First-principles data

Q: What does rVV10 give for a sheet of In2GaTeSe2 in Cm (1 layer)?
A: The cleavage energy is 0.33 J/m2.